{"formula": "D022 NbAl3", "sg": "I4/mmm", "xc": "mBEEF", "unit cell volume (8 atoms) [Å³]": 124.5, "volume per atom [Å³]": 15.57}
{"formula": "Ba2FeMo2O9Sr", "sg": "P4mm", "xc": "r²SCAN", "volume of the unit cell (15 atoms) [Å³]": 196.3}